First-principles data

Cs2SmF5 [Pnma] / r²SCAN+rVV10 / volume of the conventional unit cell 677.4 Å³ / number of atoms in the cell 32 / volume per atom 21.17 Å³
RuO2 [P42/mnm] / DFT-PBEsol / unit-cell volume (Z = 2) 61.72 Å³ / volume per atom 10.29 Å³
NbVS$_{4}$ [P-6m2, #187] / PBE+D3(BJ) / unit cell volume 106.0 Å³ / number of atoms in the cell 6
CrMn$_{3}$Ni$_{2}$ [Amm2, #38] / DFT-PBEsol / unit-cell volume 125.1 Å³ / number of formula units Z 2 / volume per atom 10.42 Å³
CsMnBr$_{3}$ [P6$_{3}$/mmc, #194] / r²SCAN+U+rVV10 / unit cell volume (Z = 2) 321.1 Å³
TiVCu [Cmmm, #65] / DFT-PBEsol / unit-cell volume (Z = 4) 162.0 Å³
SbVSe4 [P-6m2] / r²SCAN+rVV10 / volume of the conventional unit cell 140.6 Å³ / number of formula units Z 1 / volume per atom 23.43 Å³
Ni$_{4}$SnSb [P4mm, #99] / DFT-HSE06 / unit-cell volume (6 atoms) 84.99 Å³ / volume per atom 14.16 Å³